Simulation summary

Q: What does r²SCAN+U give for monoclinic KNi₃(PO₄)(P₂O₇) (space group P2₁/c, No. 14)?
A: The E_hull is 0.0 meV/atom and the crystal density is 3.98 g cm⁻³.

Q: What does r²SCAN+U give for monoclinic MnZrO₄ (space group P2/c, No. 13)?
A: The E_hull is 44 meV/atom and the crystal density is 5.64 g cm⁻³.

Q: What does DFT (r2SCAN) give for wurtzite-derived ZnTiN₂?
A: The E_hull is 0.0 meV/atom, the atomization energy per atom is 5.00 eV atom⁻¹ and the crystal density is 4.90 g cm⁻³.

Q: What does r²SCAN+U+rVV10 give for trigonal K₃Mn₂GeCl₉ (space group P3̄m1, No. 164)?
A: The E_hull is 53 meV/atom and the crystal density is 2.65 g cm⁻³.

Q: What does DFT (r2SCAN) give for orthorhombic EuMgF₄ (space group Cmcm, No. 63)?
A: The E_hull is 54 meV/atom, the atomization energy per atom is 5.14 eV atom⁻¹ and the crystal density is 5.20 g cm⁻³.
Measurements on EuMgF4 (Cmcm) find a density of 5.21 g/cm³ (X-ray density, X-ray powder diffraction).

Task: estimate the DFT (r2SCAN) result for Ba8Ag2Si (space group Cm).
Answer: E_hull 77 meV/atom, atomization energy per atom 2.57 eV atom⁻¹ and crystal density 4.14 g cm⁻³

Task: estimate the DFT (r2SCAN) result for SrYPuO6 (space group P-31c).
Answer: E_hull 67 meV/atom, atomization energy per atom 5.94 eV atom⁻¹, crystal density 5.93 g cm⁻³ and formation energy per atom including spin-orbit coupling -3.102 eV atom⁻¹

Task: estimate the r²SCAN+rVV10 result for Li3ScPu2Te6 (space group C2/m).
Answer: E_hull 17 meV/atom, atomization energy per atom 3.96 eV atom⁻¹, crystal density 6.44 g cm⁻³ and formation energy per atom including spin-orbit coupling -1.311 eV atom⁻¹

Q: What does r²SCAN+rVV10 give for orthorhombic CsZnScS₃ (space group Cmcm, No. 63)?
A: The E_hull is 0.0 meV/atom, the atomization energy per atom is 4.35 eV atom⁻¹ and the crystal density is 3.82 g cm⁻³.

Q: What does DFT (r2SCAN) give for trigonal Rb₃Li(SeO₃)₂ (space group P3̄m1, No. 164)?
A: The E_hull is 55 meV/atom, the atomization energy per atom is 3.71 eV atom⁻¹ and the crystal density is 3.86 g cm⁻³.

Q: What does DFT (r2SCAN) give for CsBaPaO4 (space group I4mm)?
A: The E_hull is 39 meV/atom, the atomization energy per atom is 6.12 eV atom⁻¹, the crystal density is 6.75 g cm⁻³ and the formation energy per atom including spin-orbit coupling is -3.214 eV atom⁻¹.

Task: estimate the DFT (r2SCAN) result for Nd3ScO6 (space group R-3) (remark: 4f levels left out).
Answer: E_hull 19 meV/atom and crystal density 6.06 g cm⁻³